First-principles data

crystal; symmetry; theory; remark; result
MgHfF6; #12; SevenNet-0 (machine-learned potential); doubtful; "cell volume V 257.1 Å³; number of atoms in the cell 16"
CaHgSe2; #58; r2SCAN; -; "cell volume V 223.8 Å³; number of atoms in the cell 8"
TaNbS3; #36; r2SCAN; -; "cell volume V 736.8 Å³; number of atoms in the cell 40"
Mg2TiGeO6; R3; PBE; -; cell volume V (hexagonal axes, Z = 3) 314.1 Å³
ordered Mg0.5Hg0.5Te0.5Se0.5; #6; PBEsol; -; cell volume V (8 atoms) 245.0 Å³
Na2CaMnF6; #146; r2SCAN+U; -; "cell volume V (hexagonal axes) 413.4 Å³; number of formula units Z 3; volume per atom 13.78 Å³"
Sn2CdSeTe2; #5; HSE03; -; cell volume V (Z = 2) 350.7 Å³
LaBiO2Te; P21/m; PBEsol; -; "cell volume V (Z = 2) 226.1 Å³; volume per atom 22.61 Å³"
RhCu2Al6; #10; r2SCAN; -; cell volume V (Z = 1) 146.0 Å³
1T-HfTe2; P-3m1; rev-vdW-DF2; -; "cell volume V 89.60 Å³; number of formula units Z 1"
AgMnSe2; #160; LDA; doubtful: it relaxed to a cell whose proportions differ from the given one's by over 8%; cell volume V (hexagonal axes, Z = 3) 217.5 Å³
ScNi4Cu; #216; HISS; -; "cell volume V (24 atoms) 293.0 Å³; volume per atom 12.21 Å³"
Al3As2Sb; #119; PBE+D3; -; "cell volume V 302.5 Å³; number of atoms in the cell 12"
CuInSi2O6; #155; SG4; -; "cell volume V (hexagonal axes, 30 atoms) 263.6 Å³; volume per atom 8.785 Å³"
Cs2PdCl4; #123; r2SCAN+rVV10; -; "cell volume V 251.8 Å³; number of atoms in the cell 7; volume per atom 35.97 Å³"
Heusler GdCu2In; -; PBE; -; "cell volume V 300.6 Å³; number of atoms in the cell 16"